When Cs3SbS4 (Cmc21) is calculated with DFT (r2SCAN), the net magnetic moment is 0.00 μB per formula unit.

We ran r²SCAN+rVV10 on AgPbSr (P63/mmc) and found that its net moment is 0.00 μB/formula unit.

We ran DFT (r2SCAN) on CuSe2Y (P3m1) and found that its total magnetic moment is 0.00 μB/formula unit.

When GdO5RhTi (Pbam) is calculated with r²SCAN+U (remark: the magnetic order is undecided), the total magnetic moment is 0.00 μB per formula unit.

We ran DFT (r2SCAN) on InLuPt (P-62m) and found that its magnetic moment is 0.00 μB per formula unit.

We ran revTPSS on CoFeNi (Imm2) and found that its total spin moment is 4.80 μB per formula unit.

When Ti8VBi2 (C2/m) is calculated with DFT (r2SCAN), the magnetic moment is 0.00 μB per formula unit.

We ran r²SCAN+rVV10 on La4O19Re6 (I23) and found that its total magnetic moment per formula unit is 0.00 μB.

When AgC4N4Ni (Cmcm) is calculated with r²SCAN+rVV10, the magnetic moment per formula unit is 0.00 μB.

We ran DFT (r2SCAN) on PSe2Tb3 (Immm) (remark: 4f moments left out) and found that its total magnetic moment is 0.00 μB per formula unit.

When Cr4Cu3Te8 (Imm2) is calculated with DFT (r2SCAN), the net moment is 11.42 μB/formula unit.

We ran r²SCAN+rVV10 on Si3Ta2Te (Cmcm) and found that its magnetic moment is 0.00 μB/formula unit.

When Ba2FeInO6 (Fm-3m) is calculated with DFT-PBEsol (remark: not the ground state), the magnetic moment is 3.04 μB per formula unit.

When Tl3(SeO4)2 (R-3m) is calculated with r²SCAN+rVV10, the net moment per formula unit is 0.00 μB.

When Co5Mn (Cmmm) is calculated with DFT (r2SCAN), the magnetic moment is 11.93 μB per formula unit.

We ran DFT (r2SCAN) on Fe8Ga (I4/mmm) and found that its magnetic moment is 20.89 μB per formula unit.